{"formula": "vanadium gallium carbide V5Ga2C3", "sg": "R-3m, no. 166", "case": "isolated Ge solute atom", "xc": "DFT-r2SCAN", "heat of solution of germanium on the carbon sublattice [eV]": 4.03, "heat of solution of germanium on the carbon sublattice at the solubility limit [eV]": 4.03, "relaxation volume of Ge on the C site [Å³]": 12.7}